DFT results

We ran the study of a defect in DD-RSH-CAM (with r²SCAN+rVV10's lattice and size correction) on an interstitial H atom in Tl2GeTeO6 (R3) and found that its defect acceptor level above the VBM (DD-RSH-CAM) is 2.30 eV, its depth of the deepest CTL from the closest band edge (DD-RSH-CAM functional) is 1.67 eV, its DD-RSH-CAM donor ionization energy of interstitial hydrogen (level below E_C) is 1.67 eV and its formation energy of interstitial H⁺ with the Fermi level at the valence band maximum (DD-RSH-CAM, H2 gas reference) is -0.74 eV.
We ran the study of a defect in DD-RSH-CAM (with r²SCAN+rVV10's lattice and size correction) on a Be monovacancy in Ag2BeSnSe4 (I-42m) and found that its defect acceptor level above the VBM (DD-RSH-CAM) is 0.21 eV and its depth of the deepest CTL from the closest band edge (DD-RSH-CAM functional) is 0.37 eV.